Simulation summary

Formula & Space group & Method & Remark & Net moment [μB/formula unit] \\
\hline
rhombohedral YBiCl$_{6}$ & R3, No. 146 & r2SCAN+rVV10 & - & 0.00 \\
Mn2 N1 P1 Y1 & Cmcm & SOGGA & other calculations of this phase find no net moment & 3.29 \\
tetragonal VNi$_{4}$Pt$_{4}$ & I4/mmm, No. 139 & r2SCAN & - & 2.49 \\
monoclinic chromic chloride & - & r2SCAN+U+rVV10 & - & 3.0 \\
orthorhombic Co$_{2}$NiPt$_{3}$ & Cmmm, No. 65 & r2SCAN & - & 6.22 \\
monoclinic LiGeSiAs$_{3}$ & Cc, No. 9 & r2SCAN+rVV10 & - & 0.00 \\
trigonal Sn$_{2}$TaO$_{6}$ & P-31c, No. 163 & r2SCAN+rVV10 & - & 0.00 \\
GaSi2Se & P-3m1 & r2SCAN+rVV10 & - & 0.00 \\
monoclinic CsCr$_{2}$TiO$_{8}$ & C2/m, No. 12 & r2SCAN+U & - & 1.00 \\
rhombohedral PdTiTa$_{2}$(PO$_{4}$)$_{6}$ & R3, No. 146 & r2SCANh & - & 0.00 \\
hexagonal Ni$_{2}$AsTe$_{2}$ & P6$_{3}$/mmc, No. 194 & r2SCAN+rVV10 & - & 0.00 \\
tetragonal CrTaC$_{2}$ & P4/mmm, No. 123 & PBE & another spin order may be lower & 2.24 \\
hexagonal Li$_{2}$Ac$_{3}$Rh$_{7}$ & P6$_{3}$/mmc, No. 194 & r2SCAN & - & 0.00 \\
cubic Co$_{3}$Ge & Pm-3m, No. 221 & BLYP & - & 3.11 \\
Heusler Ni$_{2}$HfGa & - & r2SCAN & - & 0.00 \\
MnCu2Al Heusler alloy & Fm-3m & r2SCAN & - & 3.76 \\